First-principles data

Compound	Space group	Method	Remark	Result
In₃GaAs₃Sb	No. 6	PET-OMAD-S (machine-learned potential)	-	volume of the conventional unit cell 226.9 Å³; number of formula units Z 1
fergusonite YNbO₄	No. 15	HSE06	-	unit cell volume (Z = 4) 292.9 Å³
LiIn₂Al₂As₃Te₂	No. 119	r²SCAN+rVV10	-	unit-cell volume (Z = 2) 547.6 Å³
Cu-Zn compound CuZn	No. 59	SCAN+rVV10	-	cell volume (Z = 2) 49.00 Å³
Ba₆STeSe₄	No. 12	r2SCAN	-	unit-cell volume 894.8 Å³; number of atoms in the cell 24; volume per atom 37.28 Å³
cubic Laves phase CaIr₂	-	PET-OMAD-S (machine-learned potential)	-	conventional cell volume (24 atoms) 419.2 Å³
zinc-blende BP	-	SevenNet-l3i5 (machine-learned potential)	-	unit cell volume (Z = 4) 93.90 Å³
vanadium nitride V₂N₃	No. 62	r2SCAN	-	volume of the conventional unit cell 164.4 Å³; number of atoms in the cell 20
CaHgF₂I₂	No. 166	PBE	-	conventional cell volume (hexagonal axes, 18 atoms) 662.9 Å³
C6H4Br2O2S	Pc	r²SCAN+D3(BJ)	-	conventional cell volume 405.2 Å³; number of atoms in the cell 30; volume per atom 13.51 Å³
Mg-Pt-Au-Ga compound Mg₃Pt₂AuGa₃	No. 189	r2SCAN	-	volume of the conventional unit cell 152.2 Å³; number of formula units Z 1
indium aluminum oxide InAlO₃	No. 12	PBE	-	volume of the conventional unit cell (20 atoms) 225.5 Å³
YFeCu	Imma	CHGNet 0.3.0 (machine-learned potential)	-	volume of the unit cell 197.3 Å³; number of formula units Z 4; volume per atom 16.44 Å³
tantalum boride TaB	No. 62	PBE	-	unit cell volume (8 atoms) 90.96 Å³; volume per atom 11.37 Å³
Fe7Al6	P-1	r2SCAN	-	cell volume V (26 atoms) 316.9 Å³; volume per atom 12.19 Å³
N₃SO₂F	No. 19	r²SCAN+rVV10	-	unit cell volume (28 atoms) 401.2 Å³
Mg4Ta2Pd3Ir3	P4/mmm	r²SCAN+rVV10	-	volume of the conventional unit cell 183.9 Å³; number of atoms in the cell 12
aluminum gallium phosphide AlGaP₂	No. 115	GFN1-xTB (tight binding)	-	unit cell volume 87.79 Å³; number of formula units Z 1; volume per atom 21.95 Å³
Sr₃SSe₂	No. 71	SCAN+rVV10	-	conventional cell volume 353.1 Å³; number of atoms in the cell 12
Mn₅HgS₂Te₄	No. 156	PBEsol	not the ground state	volume of the unit cell (12 atoms) 327.6 Å³; volume per atom 27.30 Å³
strontium neptunium titanium oxide SrNpTiO₆	No. 163	r2SCAN	-	unit-cell volume 265.7 Å³; number of atoms in the cell 18
Ag2CdPbS2Se2	Fmm2	PBEsol	-	unit-cell volume 836.7 Å³; number of atoms in the cell 32
La3Ag3Al2	Pmmm	r2SCAN	-	unit cell volume (8 atoms) 202.4 Å³; volume per atom 25.30 Å³
V-Nb compound VNb₂	No. 139	SCAN+rVV10	-	cell volume V 97.40 Å³; number of formula units Z 2